{"compound": "orthorhombic Y3GaO6(110)/monoclinic ditellurium pentoxide (001) heterojunction", "method": "r2SCAN+rVV10 with HSE06 band edges", "valence band offset of Y3GaO6 with respect to Te2O5 [eV]": 0.249, "conduction band offset of Y3GaO6 with respect to Te2O5 [eV]": 2.35}